Calculations on TiMoTc2 (Fm-3m) with r2SCAN+rVV10 yield a magnetic moment of 0.00 μB per atom.